First-principles data

According to r2SCAN+U, Co2Ni7O10 (space group No. 2) has a theoretical band gap of 2.08 eV.

At the HSE06 hybrid DFT level, Zr6Rb2O13 (space group No. 12) shows a theoretical band gap of 6.05 eV.